## LaTeCl in Pnma
DFT (PBE) results
volume of the conventional unit cell: 345.0 Å³
number of atoms in the cell: 12

## GaInSc2Sr2 in Imma
DFT-LDA results
volume of the unit cell: 676.3 Å³
number of formula units Z: 4

## AlGaMg2Li4 in P-4m2
DFT (r2SCAN) results
unit cell volume: 141.2 Å³
number of atoms in the cell: 8

## RaSbO2At in Cmcm
r²SCAN+rVV10 results
unit cell volume (Z = 4): 532.0 Å³
volume per atom: 26.60 Å³

## InNaRb2H6 in Fm-3m
DFT (r2SCAN) results
unit cell volume (Z = 4): 631.2 Å³

## WNb2CN2 in Amm2
DFT (PBE) results
cell volume V: 130.0 Å³
number of formula units Z: 2

## CuHfSiAs in P4/nmm
PET-OMat-S (machine-learned potential) results
cell volume V: 128.6 Å³
number of atoms in the cell: 8
volume per atom: 16.07 Å³

## Hg2PbSe2Cl2 in I212121
DFT (PBE) results
unit cell volume (28 atoms): 979.2 Å³

## A15 SnTa3
MS2 results
cell volume V (8 atoms): 145.7 Å³
volume per atom: 18.21 Å³

## AlCuPtIr in F-43m
DFT (r2SCAN) results
unit cell volume: 214.4 Å³
number of formula units Z: 4

## γ-GeSi2N4
DFT (r2SCAN) results
volume of the unit cell: 490.0 Å³
number of formula units Z: 8

## MoWS3Se in P3m1
r²SCAN+D3(BJ) results
cell volume (6 atoms): 111.1 Å³

## Ni4GeSi3 in R3
DFT (PBEsol) results
conventional cell volume (hexagonal axes): 277.4 Å³
number of formula units Z: 3
volume per atom: 11.56 Å³

## Pd3Au4Fe2 in C2/m
hybrid DFT (HSE06) results
conventional cell volume (Z = 2): 287.9 Å³
volume per atom: 15.99 Å³

## AlPtRuNb in P4mm
PET-MAD-S 1.6 (machine-learned potential) results
conventional cell volume: 60.12 Å³
number of formula units Z: 1

## ZnRhMg2 in Pm
DFT (r2SCAN) results
conventional cell volume (Z = 2): 126.5 Å³
volume per atom: 15.81 Å³

## Rb16Fe15PdF48 in Fmmm
r²SCAN+U results
unit cell volume: 4691 Å³
number of formula units Z: 4

## Pb2Mo6Nb6SiGe in R3
MACE-MPA-0 (machine-learned potential) results
volume of the conventional unit cell (hexagonal axes): 823.8 Å³
number of formula units Z: 3

## Al2Ga3P4Sb in R3m
DFT (r2SCAN) results
unit cell volume (hexagonal axes): 658.3 Å³
number of formula units Z: 3

## Ag3TeI in Pmmn
r²SCAN+rVV10 results
unit cell volume (10 atoms): 247.0 Å³

## SrNb2O6 (strontium metaniobate) in P-31m
DFT (PBEsol) results
unit-cell volume: 127.8 Å³
number of atoms in the cell: 9

## SnIn in Pm-3m
HSE03 results
unit cell volume (2 atoms): 53.82 Å³

## IrNiBaGe2 in I-4m2
DFT (r2SCAN) results
unit-cell volume: 209.8 Å³
number of atoms in the cell: 10

## C6H8P2O4S in P21/m
HSE06+D3 results
unit cell volume (Z = 2): 550.2 Å³

## Sn2Ni2VTa in P63/mmc
DFT (r2SCAN) results
unit cell volume: 187.0 Å³
number of atoms in the cell: 12

## rock-salt yttrium nitride
r²SCAN+SOC results
volume of the conventional unit cell: 117.4 Å³
number of atoms in the cell: 8

## Zn4CdSe4Te in I-4m2
Stillinger-Weber (force field) results
unit cell volume: 497.3 Å³
number of atoms in the cell: 20

## SnRh2S3 in P-3m1
DFT (r2SCAN) results
unit-cell volume: 214.9 Å³
number of formula units Z: 2
volume per atom: 17.91 Å³

## GaAl2Co3Mn3Ta3 in Imm2
MACE-MPA-0 (machine-learned potential) results
unit-cell volume: 316.3 Å³
number of atoms in the cell: 24
volume per atom: 13.18 Å³

## Cu2NiLa in P-1
MACE-MPA-0 (machine-learned potential) results
remark: doubtful: it relaxed to a cell whose proportions differ from the given one's by over 8%
volume of the conventional unit cell: 140.8 Å³
number of formula units Z: 2

## Zn4S2SeTe in R3m
PET-OMAD-S (machine-learned potential) results
unit cell volume (hexagonal axes, 24 atoms): 529.3 Å³
volume per atom: 22.06 Å³

## NiPt2CoFe2 in P4mm
EAM (force field) results
unit cell volume: 73.10 Å³
number of formula units Z: 1
volume per atom: 12.18 Å³